First-principles data

Compound & Method & Remark & Result \\
\hline
hexagonal MoS2 (0001) covered by rhombohedral AlF3 (0001) & r2SCAN+rVV10 with HSE06 band edges & - & valence band offset ΔE_v (positive if lower in MoS2) -8.82 eV; conduction band offset ΔE_c (positive if lower in MoS2) 0.481 eV \\
P42/mnm ZnF2(100) on P-3m1 HfS2(0001) & r2SCAN+rVV10 with HSE06 band edges & - & valence band offset ΔE_v (positive if lower in HfS2) -3.23 eV; conduction band offset ΔE_c (positive if lower in HfS2) 1.07 eV \\
spinel ZnRh2O4 (100) covered by orthorhombic Zn2SnO4 (001) [spinel (100)] & r2SCAN+rVV10 with HSE06 band edges & - & valence band offset ΔE_v (positive if lower in ZnRh2O4) -1.01 eV; conduction band offset ΔE_c (positive if lower in ZnRh2O4) -1.13 eV \\
cubic Ge (100) covered by stannite Cu2CdSnTe4 (001) & r2SCAN+rVV10 with HSE06 band edges & - & valence band offset ΔE_v (positive if lower in Ge) -0.278 eV; conduction band offset ΔE_c (positive if lower in Ge) -0.437 eV \\
fluorite CaF2 (110) covered by orthorhombic RuAs2 (010) & r2SCAN+rVV10 with HSE06 band edges & - & valence band offset ΔE_v (positive if lower in CaF2) 3.04 eV; conduction band offset ΔE_c (positive if lower in CaF2) -5.46 eV \\
cubic ZnSe (110) covered by half-Heusler LiZnP (110) & r2SCAN+rVV10 with HSE06 band edges & - & valence band offset ΔE_v (positive if lower in ZnSe) 0.904 eV; conduction band offset ΔE_c (positive if lower in ZnSe) 0.414 eV \\
orthorhombic SiSe2 (010) covered by cubic CrN (100) & r2SCAN+rVV10 with HSE06 band edges & - & valence band offset ΔE_v (positive if lower in SiSe2) 1.44 eV; conduction band offset ΔE_c (positive if lower in SiSe2) 0.398 eV \\
F-43m GaAs(100) on Pnma LaYO3(100) & r2SCAN+rVV10 with HSE06 band edges & - & valence band offset ΔE_v (positive if lower in LaYO3) 3.05 eV; conduction band offset ΔE_c (positive if lower in LaYO3) -2.00 eV \\
cubic Na2Se (110) covered by monoclinic Cu2GeSe3 (010) & r2SCAN+rVV10 with HSE06 band edges & - & valence band offset ΔE_v (positive if lower in Na2Se) 1.43 eV; conduction band offset ΔE_c (positive if lower in Na2Se) -1.04 eV \\
R-3m RbTbSe2(10-11) on F-43m GaAs(110) & r2SCAN+rVV10 with HSE06 band edges & 4f levels left out & valence band offset ΔE_v (positive if lower in GaAs) -0.120 eV; conduction band offset ΔE_c (positive if lower in GaAs) 1.11 eV \\
cubic ZnS (110) covered by tetragonal CuGaSe2 (110) & r2SCAN+rVV10 with HSE06 band edges & - & valence band offset ΔE_v (positive if lower in ZnS) 1.30 eV \\
tetragonal CuInS2 (110) covered by cubic AlP (110), fit 2 & r2SCAN+rVV10 & this method missed its lab check & valence band offset ΔE_v (positive if lower in CuInS2) -0.83 eV; conduction band offset ΔE_c (positive if lower in CuInS2) 0.70 eV \\